DyPdSb [P63mc] / PBEsol, harmonic, at constant volume / harmonic Cv(298 K) from PBEsol 72.6 J/(mol K)
Li3CoF5 [P21] / a learned potential, quasi-harmonic to first order, at constant pressure, on a structure that the potential relaxed and DFT didn't / molar heat capacity Cp at 300 K using a machine-learning force field 191.7 J/(mol K)
ordered Sc0.5Al0.5N [R-3m] / PET-OMAD-S (machine-learned potential) / S_298.15 27.20 J/(mol K)
NdRu2B2 [Fddd] / PET-OMat, quasi-harmonic to first order, at constant pressure (on a structure that the potential relaxed and DFT didn't) / molar heat capacity Cp at 300 K using a machine-learning force field 103.0 J/(mol K)
Ca2ZnN2 [I4/mmm] / PBEsol / directionally averaged linear coefficient of thermal expansion (CTE) at 300 K 10.38 ppm/K / Grüneisen constant γ at 300 K 1.217 / heat capacity at constant pressure (300 K) 105.25 J/(mol K) / S_298.15 114.75 J/(mol K)
chalcopyrite-type LiPN2 / a learned potential, harmonic, at constant volume, on a structure that the potential relaxed and DFT didn't / constant-volume heat capacity CV at 298 K (MLIP, harmonic approximation) 56.0 J/(mol K)
CaPd2Si2 [I4/mmm] / PBEsol, quasi-harmonic to first order, at constant pressure / Cp at 300 K (PBEsol) 118.5 J/(mol K)
Nb3Co3Sb4 [I-43d], element: Sb / a learned potential, harmonic, on a structure that the potential relaxed and DFT didn't / first phononic band gap edge ratio from a machine-learned interatomic potential (upper/lower, 1 when there is no gap) 1.19 / vibrational zero-point energy calculated with a machine learning force field 31.2 meV atom⁻¹ / vibrational contribution to the entropy at T = 298 K (ML potential) 338 J/(mol K) / centroid of the Sb partial VDOS from a machine-learned force field (MLFF) 150 cm^-1 / MLIP-predicted per-axis RMS thermal displacement of Sb atoms at 298 K 0.074 angstrom
CuSiP2 [I-42d] / PBEsol, harmonic / PBEsol zero-point energy 49.8 meV atom⁻¹ / PBEsol vibrational entropy S_vib at 298 K 99.6 J/(mol K)
B2 RhAl / r²SCAN, harmonic / band-edge frequency ratio f_upper/f_lower of the first phononic bandgap calculated with r2SCAN (1 if no gap exists) 1.16 / phonon zero-point energy computed with the r2SCAN functional 44.4 meV atom⁻¹ / DFT (r2SCAN) vibrational entropy at T = 298 K 49.4 J/(mol K)
NaFeB4 [Pbam] / a learned potential, quasi-harmonic to first order, at constant pressure, on a structure that the potential relaxed and DFT didn't / molar heat capacity Cp at 300 K using a machine-learning force field 99.6 J/(mol K)
Na2HfO3 [Immm] / r²SCAN, harmonic / band-edge frequency ratio f_upper/f_lower of the first phononic bandgap calculated with r2SCAN (1 if no gap exists) 1 / phonon zero-point energy computed with the r2SCAN functional 58.9 meV atom⁻¹ / DFT (r2SCAN) vibrational entropy at T = 298 K 123.0 J/(mol K) / molar heat capacity at constant volume at 298 K (harmonic, r²SCAN) 121.2 J/(mol K)